Ni₂Ir₃TaO₁₂ (Cmmm, no. 65), gap: HSE06, wavelength: 193, period: 100, width: 30, height: 150 by r²SCAN, with independent particles → film n at 193 nm 1.95, optical constant k of the film at 193 nm 1.37
ordered Cd₀.₅Zn₀.₅I₂ (I4̄, no. 82), gap: HSE06, wavelength: 193, period: 100, width: 30, height: 150 by r²SCAN with the gap of HSE06, with independent particles → film n at 193 nm 2.34, optical constant k of the film at 193 nm 0.80